hafnium pyrovanadate (HfV2O7) in Pa-3, No. 205, germanium incorporated on the oxygen sublattice (next to 2 V), 1/28 substitution; GGA-PBEsol; substitution energy E_sub: 6.99 eV
KAg3Te2 in C2/m, No. 12; r2SCAN+rVV10 (remark: elastically unstable); elastic modulus c46: 8.7 GPa
TlPt2S3 in P-3m1, No. 164; the RPA on a reaction (on r2SCAN's orbitals, with some energies from r2SCAN) (remark: with the correction of another form of a product); RPA-calculated energy change on liberating solid sulfur: 0.63 eV per S atom
ZrNi3(10-11)/ZnCN2(110); r2SCAN+rVV10 (remark: this method failed a lab check: work of separation); ideal work of separation: 1.94 J/m2
LiBaB3S6 in Cc, No. 9; r²SCAN; elastic modulus c44: 6.6 GPa; elastic modulus c55: 5.9 GPa; elastic modulus c66: 17.6 GPa; elastic modulus c15: 6.6 GPa; elastic modulus c25: 0.5 GPa; elastic modulus c35: -0.1 GPa
Rb2HgGeSe4 in I-42m, No. 121, -1.5% (100) biaxial strain, out-of-plane dimension fixed; M06-SX; calculated direct gap Eg,dir: 2.968 eV
YCo6P4 in P-6m2; r²SCAN; number of 4d electrons per yttrium atom in filled states: 2.5; centroid of the occupied Y 4d PDOS (EF = 0): -4.04 eV; number of 3d electrons per cobalt atom in filled states: 7.9; centroid of the occupied Co 3d PDOS (EF = 0): -2.32 eV; number of 3p electrons per phosphorus atom in filled states: 3.7; centroid of the occupied P 3p PDOS (EF = 0): -5.44 eV
C11H23FeN2SSi2 in P-1, No. 2; r2SCAN+rVV10 shifted to the HSE06 gap; refractive index at 589 nm at 42° to the c axis: 1.73; principal refractive index at 589 nm (5° from b): 1.75; refractive index at 589 nm at 51° to the c axis: 1.89
Y2I2Cl in C2/m, No. 12, hafnium incorporated on the yttrium sublattice (next to 1 Cl), 1/12 substitution; HSE06+D3(BJ); calculated widest band gap in the vicinity of the Fermi level: 0.989 eV; calculated E_gap (HOMO-LUMO): 0.989 eV; total spin magnetic moment of the cell: 1 μ_B; maximum spin magnetic moment on a single atom: 0.406 μ_B
C12H22ClNO4 in P2_1, No. 4; r2SCAN+rVV10 shifted to the HSE06 gap; photon energy hν at the 1 per micron onset of direct absorption: 6.37 eV; calculated offset of the absorption onset above the band gap: 0.07 eV; photon energy hν at the 10 per micron onset of direct absorption: 8.04 eV; α at 589 nm (direct transitions only): 0.00 per μm; photovoltaic efficiency limit of a 0.5 μm film from direct optical transitions: 0.0 %
FeVMoO7 in P-1, No. 2, T/K = 300; r2SCAN+U; 90% quantile of the κL-weighted phonon frequency distribution for a 100 nm grain size: 340 cm^-1
CuCdF6 in R-3, No. 148; HSE06; calculated bandgap energy: 0.99 eV